Calculated properties

Compound & Space group & Functional & Remark & Result \\
\hline
CaMg4Pd2 & P42/mnm & r2SCAN & - & cell volume (14 atoms) 294.3 Å³ \\
Sn2Ge6Se6TeS & Imm2 & r2SCAN & - & volume of the conventional unit cell 783.0 Å³; number of formula units Z 2; volume per atom 24.47 Å³ \\
In5GaN6 & P3m1 & r2SCAN & - & cell volume V (12 atoms) 179.3 Å³; volume per atom 14.94 Å³ \\
SrPb2 & P-3m1 & PBEsol & - & volume of the unit cell 101.4 Å³; number of formula units Z 1 \\
YBiIrO6 & P-31c & r2SCAN & - & unit cell volume 250.2 Å³; number of formula units Z 2; volume per atom 13.90 Å³ \\
AlBN2 & P-4m2 & PET-OMat-S (machine-learned potential) & - & volume of the unit cell 32.81 Å³; number of atoms in the cell 4 \\
PbB2S4 & I422 & MACE-MPA-0 (machine-learned potential) & - & conventional cell volume (14 atoms) 274.3 Å³ \\
MoP2O7 & C2 & r2SCAN & - & conventional cell volume 240.6 Å³; number of formula units Z 2 \\
CsCaVF6 & Imma & PBE+U & - & unit cell volume (Z = 4) 679.0 Å³; volume per atom 18.86 Å³ \\
Cs2Cu3FeF12 & P1 & r2SCAN+U & - & volume of the conventional unit cell 274.1 Å³; number of atoms in the cell 18; volume per atom 15.23 Å³ \\
CaInAlTe4 & I-4 & HSEsol & - & unit-cell volume (Z = 2) 491.4 Å³ \\
TaCu2In & P4/mmm & PET-OMat-S (machine-learned potential) & - & conventional cell volume (Z = 1) 63.73 Å³ \\
CsRbAuBr & F-43m & HSE06 & - & volume of the unit cell 635.8 Å³; number of atoms in the cell 16 \\
Sc4RuPd2Sn & R-3m & r2SCAN & - & cell volume V (hexagonal axes, 24 atoms) 447.1 Å³ \\
SiO2 (silica) & I41/amd & rigid-ion Morse (force field) & doubtful: it relaxed to a cell whose proportions differ from the given one's by over 8% & unit cell volume (12 atoms) 107.6 Å³ \\
Bi4Ta2O11 & P-1 & r2SCAN & - & unit-cell volume (34 atoms) 495.0 Å³ \\